DFT (r2SCAN) predicts that Th2Rb3K5Se8 in P1 has an alloy formation enthalpy from the C2/m parent compounds K4ThSe4 and Rb4ThSe4 of 3.764 meV/atom.